crystal & space group & system & lab value & functional & remark & result \\
\hline
tetragonal Ga$_2$Ba$_2$KF$_{11}$ & I4/mmm & - & - & r²SCAN & - & heat of formation -3.46 eV atom⁻¹ \\
orthorhombic MoCrLaN$_4$ & Pnma & - & - & r²SCAN & - & calculated direct gap E$_g$^dir 1.31 eV \\
monoclinic Ga$_4$InAgTe$_8$ & C2 & - & - & r2SCAN+rVV10 & - & C11 58.9 GPa; C12 28.1 GPa; C13 12.2 GPa; C22 50.0 GPa; C23 27.7 GPa; C33 58.7 GPa \\
tetragonal RuTa & - & - & - & r²SCAN & - & scattering efficiency of the strongest Raman line 0 ×10⁻⁹ per cm per sr; Raman efficiency summed over all modes 0 ×10⁻⁹ per cm per sr \\
ZnAl2O4 spinel & Fd-3m & O vacancy & - & r2SCAN with HSE06 band edges & further charges may be stable & (2+/+) defect level above the top of the valence band 2.90 eV; (2+/+) defect level below the bottom of the conduction band 3.09 eV; (+/0) defect level above the top of the valence band 3.16 eV; (+/0) defect level below the bottom of the conduction band 2.82 eV \\
cubic Al$_2$Nb$_3$N & P4$_1$32 & neutral vacancy on the Nb sublattice, Nb-rich regime & - & r²SCAN & - & formation energy without structural relaxation 3.19 eV; net magnetic moment change Δμ 0.0 μB \\
triclinic NiCu$_3$Cs$_2$F$_{10}$ & P$\bar{1}$ & - & - & HSE06 & - & largest absolute integrated magnetization in any Ni atomic sphere 1.75 μB; largest absolute integrated magnetization in any Cu atomic sphere 0.83 μB \\
MnFeCoSi & F-43m & - & - & r²SCAN & - & directionally averaged linear thermal expansion coefficient α$_L$ at 100 K 3.7 ppm/K; directionally averaged linear thermal expansion coefficient α$_L$ at 200 K 7.5 ppm/K; directionally averaged linear thermal expansion coefficient α$_L$ at room temperature 8.9 ppm/K; directionally averaged linear thermal expansion coefficient α$_L$ at 400 K 9.5 ppm/K; directionally averaged linear thermal expansion coefficient α$_L$ at 500 K 9.8 ppm/K; directionally averaged linear thermal expansion coefficient α$_L$ at 700 K 10.2 ppm/K \\
ZnWO4 & P2/c & - & - & r²SCAN & - & position of the strongest infrared absorption band 547 cm^-1; infrared intensity I$_{IR}$ of the strongest IR-active phonon 1493 km/mol; total intensity of the IR-active modes 5941 km/mol; highest LO frequency of the IR-active modes 897 cm^-1 \\
α-KYW & - & mobile holes (h⁺) & - & r2SCAN + spin-orbit coupling & The holes are so heavy that they may hop rather than move in bands, which the calculation assumes & Seebeck coefficient at 900 K and a carrier concentration of 1e+18 cm⁻³ 844 uV/K; Seebeck coefficient at 900 K and a carrier concentration of 1e+19 cm⁻³ 645 uV/K; Seebeck coefficient at 900 K and a carrier concentration of 1e+20 cm⁻³ 447 uV/K; Seebeck coefficient at 900 K and a carrier concentration of 1e+21 cm⁻³ 250 uV/K \\
monoclinic Nb$_2$TaTe$_6$ & Cm & - & - & r2SCAN+rVV10 & - & bulk modulus 41 GPa \\
chalcopyrite silver indium diselenide & - & - & band gap = 1.18 eV & HSEsol & - & calculated band-gap energy 0.85 eV \\
cubic MgCaK$_2$F$_6$ & Fm$\bar{3}$m & - & - & r²SCAN & - & lowest q = 0 optical phonon frequency ν$_{opt}$ (minus sign if imaginary) -53.59 cm^-1; mean electronic dielectric constant ε$_∞$ 2.013; directionally averaged long-wavelength refractive index 1.419; birefringence Δn (n$_e$ − n$_o$) 0.000 \\
hexagonal SnNb$_4$B$_2$P & P$\bar{6}$m2 & - & - & r²SCAN & - & spectral reflectance R(λ) at 450 nm 48 %; spectral reflectance R(λ) at 550 nm 50 %; spectral reflectance R(λ) at 633 nm 54 %; spectral reflectance R(λ) at 650 nm 53 % \\
Cu4Au5Ga & P4/mmm & - & - & r²SCAN & - & bare Drude plasma energy 8.03 eV; lowest bare plasma energy over all polarisations 7.62 eV; plasmonic quality factor −ε$_1$/ε$_2$ at 633 nm 2.2; solar absorptance at zero transmittance 19 %; visible light transmittance of a 10 nm film 43 %; hyperbolic window width 0.00 eV \\
tetragonal CaBi$_2$Ta$_2$O$_9$ (calcium bismuth tantalate) & I4/mmm & - & - & HSE06 & - & calculated direct gap E$_g$^dir 4.19 eV; calculated E$_{gap}$ with SO coupling 3.23 eV \\